Calculated properties

compound	space group	system	method	result	lab value
half-Heusler HfPdSn	-	-	OFR2	formation energy per atom -0.76 eV/atom	-
BaSrZnS3 (barium strontium zinc sulfide)	Pnma	-	r²SCAN+rVV10	Vzz(Ba) -7.81 ×10²¹ V/m²; EFG asymmetry parameter η at the Ba site 0.90; magnitude of the Ba quadrupole coupling constant 44.5 MHz; frequency of the uppermost Ba NQR line 25.1 MHz; Vzz(Sr) -2.22 ×10²¹ V/m²; EFG asymmetry parameter η at the Sr site 0.64	-
BiPdTeO6	P-31c	-	r2SCAN meta-GGA	conduction-band effective mass 0.97 m_0	-
Y-Co-Hg compound Y5CoHg4	P4/mmm	-	DFT (PBEsol)	DOS near EF (about ±0.2 eV) 0.919 states/eV per atom; spin polarization near EF -2.01 %; maximum site-projected spin moment 0.984 μB	-
Mg26Cd9SnTe36 (magnesium cadmium tin telluride)	P-4m2	-	HSEsol	computed band gap including spin-orbit coupling 1.53 eV; crystal density 4.37 g cm⁻³; formation energy with respect to competing phases 17 meV per atom	-
C28H22N4	P-1	-	r²SCAN+rVV10	conduction-band effective mass 1.70 m_0	-
Ba2CaC6O6N6	R-3	at 300 K	r2SCAN meta-GGA	median MFP of heat-carrying phonons 23 nm; median speed of heat-carrying phonons 2.5 km/s; median τ of heat-carrying phonons 6.7 ps	-
V5Ge3 (vanadium germanide)	I4/mcm	-	r2SCAN meta-GGA	length of lattice vector a 9.584 Å; c 4.824 Å	a = 9.55, c = 4.83 Å (W5Si3 type)